Calculated properties

L12 HfPt3 was studied in r2SCAN+D3(BJ)-ATM+SOC, where its volume of the unit cell (4 atoms) equals 63.80 Å³.
Within LDA, CdZnO2 (space group Cmmm, orthorhombic) is found to have a volume of the unit cell of 226.7 Å³ and a number of formula units Z of 4.
Within HSE12s+SOC, SiGeSb (space group P-3m1, trigonal) is found to have a volume of the unit cell (6 atoms) of 184.4 Å³.
SrSbBiO6 (space group P312, trigonal) was studied in SevenNet-0 (machine-learned potential), where its volume of the unit cell (9 atoms) equals 142.2 Å³.